At the r2SCAN meta-GGA level, the Ge1 Ni2 Sr1(10-13) surface [P6₃/mmc] (NSP calculation) shows a surface energy of 1.2 J/m².
According to r2SCAN meta-GGA, the O9 Rb2 Si3 Ti1(10-10) surface [P6₃/m] (terminated by half a layer of O, with O beneath) has a surface energy of 1.0 J/m².